| Compound | Theory | Remark | Allen-Feldman thermal conductivity at 300 K [W/(m K)] | Thermal diffusivity at 300 K [mm²/s] |
|---|---|---|---|---|
| amorphous 44.6In2O3·20.7Al2O3·19.8WO3·14.9ZnO | r²SCAN+rVV10 | a learned potential made the glass; this method failed its lab check; its conductivities tend to be low | 0.700 | 0.290 |
| a-Ge5Se63S32 | r²SCAN+rVV10 | a learned potential made the glass; this method failed its lab check; its conductivities tend to be low | 0.122 | 0.0947 |